[GGA-PBEsol] ordered Zr₀.₅Ti₀.₅O₂ (P2₁/m): unit cell volume = 128.3 Å³, number of atoms in the cell = 12
[TPSS] Hf2TiRu (P4/mmm): unit cell volume = 72.33 Å³, number of atoms in the cell = 4
[PET-MAD-S 1.6 (machine-learned potential)] W₂B (Pbcn): unit cell volume = 156.4 Å³, number of formula units Z = 4, volume per atom = 13.03 Å³
[r²SCAN] Au₂AgGa (P6₃/mmc): unit cell volume = 137.9 Å³, number of formula units Z = 2